DFT results

Formula & Symmetry & Theory & Remark & Result \\
\hline
MgYAu2Cd2 & P-3m1 & HSE06 & - & volume of the unit cell (6 atoms) 128.4 Å³ \\
Ba6RhN2Cl3 & C2/m, no. 12 & r2SCAN+rVV10 & - & volume of the unit cell (24 atoms) 691.9 Å³ \\
Re3FeSi4 (rhenium iron silicide) & R3, no. 146 & PBE & - & volume of the unit cell (hexagonal axes) 317.7 Å³; number of formula units Z 3 \\
Mn4N (manganese nitride) & Pm-3m, no. 221 & r2SCAN & doubtful & volume of the unit cell (5 atoms) 63.14 Å³ \\
Ba2ZrTiO6 (barium zirconium titanium oxide) & P4/mmm, no. 123 & MACE-MPA-0 (machine-learned potential) & - & volume of the unit cell (10 atoms) 142.4 Å³; volume per atom 14.24 Å³ \\
LaOsGe3 & I4mm & r2SCAN & - & volume of the unit cell 201.7 Å³; number of formula units Z 2 \\
B1 PbSe & - & PBEsol & - & volume of the unit cell (Z = 4) 227.2 Å³; volume per atom 28.40 Å³ \\
Nb2VWC3 (niobium vanadium tungsten carbide) & R3m, no. 160 & PBEsol & - & volume of the unit cell (hexagonal axes) 239.3 Å³; number of atoms in the cell 21; volume per atom 11.40 Å³ \\